According to rev-vdW-DF2, Pb2Bi2S5 (P3m1) (P3m1 order with 36% unlike pairs) has a volume of 26 Å³ per atom.
According to PBEsol, Cs2MnI6 (Fm-3m) has a shear modulus (Hill average) of 5.30 GPa, a Young's modulus (Hill average) of 13.83 GPa, an elastic constant C11 of 15.38 GPa, an elastic constant C12 of 9.91 GPa, an elastic constant C44 of 8.24 GPa and a largest spin moment on one atom of 3.256 μB.
According to r2SCAN, PdRhSr₂H₆ (I4/mmm, No. 139) has a colour CIELAB (L*) of 83, a colour CIELAB (a*) of -9, a colour CIELAB (b*) of 43 and a colour CIELAB (C*) of 44.
According to r2SCAN, ZnAu₂Pd₂La (Cmmm, No. 65) has a states at the Fermi level per eV per atom of its element (La 5d) of 0.77, a states at the Fermi level per eV per atom of its element (La 4f) of 0.081, a states at the Fermi level per eV per atom of its element (Pd 4d) of 0.21, a states at the Fermi level per eV per atom of its element (Au 5d) of 0.070 and a states at the Fermi level per eV per atom of its element (Zn 3d) of 0.011.